DFT results

We ran r²SCAN+rVV10 on C<sub>7</sub>H<sub>6</sub>BrCl (Pna2<sub>1</sub>) and found that its mean Bader basin volume (C) is 10.6 Å³, its mean Bader basin volume (H) is 6.5 Å³, its mean Bader basin volume (Br) is 34.9 Å³ and its mean Bader basin volume (Cl) is 30.7 Å³.
We ran r²SCAN+rVV10 on AmSbSc (P4/nmm) and found that its mean Bader basin volume (Am) is 27.2 Å³, its mean Bader basin volume (Sc) is 15.2 Å³ and its mean Bader basin volume (Sb) is 39.7 Å³.
When GdPdSi (Pmmn) is calculated with r2SCAN meta-GGA, the mean Bader basin volume (Gd) is 16.9 Å³, the mean Bader basin volume (Pd) is 21.5 Å³ and the mean Bader basin volume (Si) is 18.9 Å³.
We ran r2SCAN meta-GGA on GaGe<sub>3</sub>Sr<sub>3</sub> (C2/m) and found that its mean Bader basin volume (Sr) is 21.1 Å³, its mean Bader basin volume (Ga) is 22.6 Å³ and its mean Bader basin volume (Ge) is 33.9 Å³.
We ran r2SCAN meta-GGA on Cu<sub>2</sub>Si<sub>3</sub>Y<sub>3</sub> (Cmcm) and found that its mean Bader basin volume (Y) is 16.0 Å³, its mean Bader basin volume (Cu) is 18.3 Å³ and its mean Bader basin volume (Si) is 24.1 Å³.
When AuCaF<sub>4</sub> (I4/mcm) is calculated with r2SCAN meta-GGA, the mean Bader basin volume (Ca) is 11.4 Å³, the mean Bader basin volume (Au) is 19.3 Å³ and the mean Bader basin volume (F) is 13.4 Å³.
When Ag<sub>2</sub>LaY<sub>2</sub> (Cmcm) is calculated with r2SCAN meta-GGA, the mean Bader basin volume (La) is 26.7 Å³, the mean Bader basin volume (Y) is 22.4 Å³ and the mean Bader basin volume (Ag) is 31.9 Å³.
We ran r2SCAN meta-GGA on AlNi<sub>9</sub>Zn<sub>2</sub> (P4/mmm) and found that its mean Bader basin volume (Ni) is 11.8 Å³, its mean Bader basin volume (Zn) is 10.4 Å³ and its mean Bader basin volume (Al) is 4.9 Å³.
When PmN (Fm-3m) is calculated with r2SCAN meta-GGA, the mean Bader basin volume (Pm) is 16.9 Å³ and the mean Bader basin volume (N) is 16.3 Å³.
We ran r2SCAN meta-GGA on F<sub>4</sub>H<sub>2</sub>Rb<sub>2</sub>Si (C2/m) and found that its mean Bader basin volume (Rb) is 24.7 Å³, its mean Bader basin volume (Si) is 2.9 Å³, its mean Bader basin volume (H) is 11.0 Å³ and its mean Bader basin volume (F) is 14.7 Å³.
We ran r2SCAN meta-GGA on Ca<sub>4</sub>Pt<sub>2</sub>Sr (P2<sub>1</sub>/m) and found that its mean Bader basin volume (Sr) is 25.9 Å³, its mean Bader basin volume (Ca) is 20.2 Å³ and its mean Bader basin volume (Pt) is 52.4 Å³.
We ran r2SCAN meta-GGA on Ca<sub>2</sub>GaGe<sub>4</sub>Pd<sub>3</sub> (P-4m2) and found that its mean Bader basin volume (Ca) is 13.9 Å³, its mean Bader basin volume (Pd) is 21.8 Å³, its mean Bader basin volume (Ga) is 17.0 Å³ and its mean Bader basin volume (Ge) is 19.6 Å³.
When Sr2InAl (Amm2) is calculated with r2SCAN meta-GGA, the mean Bader basin volume (Sr) is 23.7 Å³, the mean Bader basin volume (In) is 47.9 Å³ and the mean Bader basin volume (Al) is 41.8 Å³.
When Ir<sub>3</sub>La<sub>2</sub>PtSi<sub>4</sub> (P-4m2) is calculated with r2SCAN meta-GGA, the mean Bader basin volume (La) is 19.4 Å³, the mean Bader basin volume (Ir) is 23.1 Å³, the mean Bader basin volume (Pt) is 21.5 Å³ and the mean Bader basin volume (Si) is 12.0 Å³.
When Cu<sub>6</sub>RhSr<sub>2</sub>Zn (C2/m) is calculated with r2SCAN meta-GGA, the mean Bader basin volume (Sr) is 19.6 Å³, the mean Bader basin volume (Rh) is 24.8 Å³, the mean Bader basin volume (Cu) is 17.1 Å³ and the mean Bader basin volume (Zn) is 18.7 Å³.
When SbSn<sub>5</sub>Y<sub>8</sub> (I-4) is calculated with r2SCAN meta-GGA, the mean Bader basin volume (Y) is 18.2 Å³, the mean Bader basin volume (Sn) is 42.4 Å³ and the mean Bader basin volume (Sb) is 42.0 Å³.